Calculated properties

formula	symmetry	functional	volume of the unit cell (Z = 4) [Å³]
Ti2S3	C2/m	r2SCAN	348.6